Crystal & Symmetry & Method & Formation enthalpy [eV per atom] \\
\hline
Nb6C5 & P3112 & r2SCAN & -0.70 \\